Formula	Space group	Method	Result
Nb₅Cu₄Si₄	I4/m	PBE	conventional cell volume (Z = 2) 378.6 Å³; volume per atom 14.56 Å³
SnF₄	I4/mmm	vdW-DF2	conventional cell volume 141.9 Å³; number of formula units Z 2
CaGeF₆	Fm3̄m	SevenNet-0 (machine-learned potential)	conventional cell volume (Z = 4) 549.0 Å³
LaTaO₄	P4̄m2	RPBE	conventional cell volume 78.89 Å³; number of formula units Z 1
FeCo₇	Fmmm	MACE-MPA-0 (machine-learned potential)	conventional cell volume 354.5 Å³; number of atoms in the cell 32
Gd2GeO5	P21/c	r2SCAN+rVV10	conventional cell volume (32 atoms) 431.4 Å³
HfTiO4	I41/amd	SevenNet-0 (machine-learned potential)	conventional cell volume 243.0 Å³; number of atoms in the cell 24
Sc₃Sb₂Se	C2/m	r2SCAN+rVV10	conventional cell volume 563.8 Å³; number of atoms in the cell 24; volume per atom 23.49 Å³
MgNi₂Pd₉Te₂	P4mm	r2SCAN	conventional cell volume 223.6 Å³; number of formula units Z 1
Mg₂GeSiO₆	R3	rigid-ion Morse (force field)	conventional cell volume (hexagonal axes, 30 atoms) 287.4 Å³
cubic CaSnO₃	-	PET-OMAD-S (machine-learned potential)	conventional cell volume (5 atoms) 64.94 Å³
GaNb₃O₉	Pc	r2SCAN	conventional cell volume (26 atoms) 304.7 Å³
Li₂VIO₇	P1	r2SCAN+U	conventional cell volume (22 atoms) 248.2 Å³; volume per atom 11.28 Å³
TaNbSe₂Te₂	P3m1	rev-vdW-DF2	conventional cell volume 151.7 Å³; number of formula units Z 1
SrZnGa4	P6/mmm	r2SCAN+SOC	conventional cell volume (Z = 1) 123.5 Å³
K₆O₂BrI	P4/mmm	PBE	conventional cell volume (10 atoms) 303.0 Å³; volume per atom 30.30 Å³
SeOF2	Pca21	rVV10	conventional cell volume 251.7 Å³; number of atoms in the cell 16
MnHg2In4Sn2	P2/m	r2SCAN	conventional cell volume (9 atoms) 228.9 Å³; volume per atom 25.43 Å³
Sc₂GaP₃	P6̄m2	PET-OMat-S (machine-learned potential)	conventional cell volume 111.6 Å³; number of formula units Z 1
YH₂F	P6/mmm	SevenNet-l3i5 (machine-learned potential)	conventional cell volume 56.42 Å³; number of atoms in the cell 4; volume per atom 14.11 Å³
rock-salt RbI	Fm3̄m	vdW-DF2	conventional cell volume 417.7 Å³; number of atoms in the cell 8
AsF	P2₁	r2SCAN+rVV10	conventional cell volume (12 atoms) 228.6 Å³; volume per atom 19.05 Å³
Hf₅TaRu₆	Immm	PBEsol	conventional cell volume 391.6 Å³; number of formula units Z 2
GaAsO₄	I4₁md	PBE	conventional cell volume 240.5 Å³; number of formula units Z 4